Computed values

[HSE] monoclinic AlSrSiN₃ (P2₁): net moment = 0.00 μB/formula unit
[r2SCAN+rVV10] cubic La₃GeI₃ (I4₁32): net moment = 0.00 μB/formula unit
[r2SCAN+rVV10] orthorhombic TlPdCsP₂ (Cmcm): net moment = 0.00 μB/formula unit
[GGA-PBEsol] osbornite (TiN): net moment = 0.00 μB/formula unit
[r²SCAN] trigonal Cu₂GdLiSb₂ (P3m1) (remark: the magnetic order is undecided): net moment = 0.00 μB/formula unit
[RPBE+D3(BJ)] PbFCl-type PrOCl (remark: other calculations of this phase find no net moment): net moment = 2.00 μB/formula unit
[r2SCAN+rVV10] CsSbSe2 (P21/c): net moment = 0.00 μB/formula unit
[PBEsol+SOC] cubic RhRuMnHf (F4̄3m) (remark: other calculations of this phase find no net moment): net moment = 4.22 μB/formula unit
[r²SCAN] BaZnSnSe4 (I-4): net moment = 0.00 μB/formula unit
[SCAN] trigonal WReSe₂Te₂ (P3m1) (remark: another spin order may be lower): net moment = 0.98 μB/formula unit
[r2SCAN+rVV10] Th2Co3P2N2 (I4mm) (remark: the magnetic order is undecided): net moment = 0.00 μB/formula unit
[r²SCAN] orthorhombic MnErO₃ (remark: 4f moments left out): net moment = 0.00 μB/formula unit
[HSE] tetragonal AuY₅Te₄ (I4/m): net moment = 0.00 μB/formula unit
[r²SCAN] tetragonal PaGdO₄ (I4₁/amd): net moment = 0.00 μB/formula unit
[r2SCAN+rVV10] cubic Bi₂Sr₆AsN (Fm3̄m): net moment = 0.00 μB/formula unit
[PBE+D3] hexagonal Ti₅Si₃: net moment = 0.00 μB/formula unit
[r²SCAN] Li5SrIr2 (P4/mmm): net moment = 0.00 μB/formula unit
[revPBE] Cu2O(SO4) (C2/m) (remark: in its own antiferromagnetic order): net moment = 0.00 μB/formula unit
[r²SCAN] hexagonal Zn₃V (P6₃/mmc) (remark: another spin order may be lower): net moment = 1.19 μB/formula unit
[r2SCANh] triclinic CrCd₄Ag₇Si₄S₁₆ (P1): net moment = 5.00 μB/formula unit
[r²SCAN] monoclinic Bi₅Sc₆Te (C2/m): net moment = 0.00 μB/formula unit
[r²SCAN] hexagonal Hf₃SiC₂ (P6₃/mmc): net moment = 0.00 μB/formula unit
[r2SCAN+rVV10] monoclinic TiO₅Se (C2/c): net moment = 0.00 μB/formula unit
[GGA-PBEsol] orthorhombic Ta₂LaNaO₇ (Imma): net moment = 0.00 μB/formula unit
[r²SCAN] Er4Os7Ge6 (Im-3m) (remark: 4f moments left out): net moment = 0.00 μB/formula unit
[r2SCAN+rVV10] tetragonal Be₂SeS (P4̄m2): net moment = 0.00 μB/formula unit
[r2SCAN+rVV10] orthorhombic ZnCd₃S₄ (Pmn2₁): net moment = 0.00 μB/formula unit
[r²SCAN] CaBiMgTaO6 (P21): net moment = 0.00 μB/formula unit
[r2SCAN+rVV10] cubic InZn₂Cl₅ (Fd3̄m): net moment = 0.00 μB/formula unit
[GGA-PBEsol] cubic HgCu₄Sc (F4̄3m): net moment = 0.00 μB/formula unit
[PBE+U] tetragonal La₂EuTe₄ (I4̄2d) (remark: another spin order may be lower): net moment = 7.0 μB/formula unit
[r²SCAN] cubic AlRuMnNb (F4̄3m): net moment = 0.00 μB/formula unit